DFT results

[r2SCAN+rVV10] (CH3NH3)2AgRuCl6 [P-1, no. 2]: enthalpy of formation = -0.57 eV atom⁻¹
[PET-OMAD-S (machine-learned potential)] La4Ag3Zn [P4/mmm, no. 123]: enthalpy of formation = -0.35 eV atom⁻¹
[DFT-r2SCAN] LaAuSe2 [Pnnm, no. 58]: enthalpy of formation = -1.47 eV atom⁻¹
[PBE+D3] 1T-TiTe2: enthalpy of formation = -0.70 eV atom⁻¹; vs experimental value: formation enthalpy -50.9 kcal/mol
[AM05] BaLaCoSe4 [I4mm, no. 107]: enthalpy of formation = -1.32 eV atom⁻¹
[optB88-vdW] skutterudite CeRu4P12: enthalpy of formation = -0.68 eV atom⁻¹
[DFT-r2SCAN] SrPb2O3 [Pnma, no. 62]: enthalpy of formation = -1.77 eV atom⁻¹
[MS-B86bl] Y4GePTe2 [Cmmm, no. 65] (remark: doubtful: it includes the strain energy of another functional's geometry): enthalpy of formation = -1.34 eV atom⁻¹
[DFT-r2SCAN] Sr2Au17 [R-3m]: enthalpy of formation = -0.30 eV atom⁻¹
[DFT-PBEsol] LaPtAlSi2 [I4mm, no. 107]: enthalpy of formation = -0.87 eV atom⁻¹
[r2SCAN+U+rVV10] Cs2CoBr2F2 [C2/m, no. 12]: enthalpy of formation = -2.11 eV atom⁻¹
[PET-MAD-S 1.6+D3(BJ) (machine-learned potential)] Ag2CdSnTeS2Se [Cm, no. 8]: enthalpy of formation = -0.40 eV atom⁻¹